First-principles data

Calculations on BeHgPbSe4 in I-4, No. 82 with r²SCAN yield a θD from elastic constants of 177.4 K.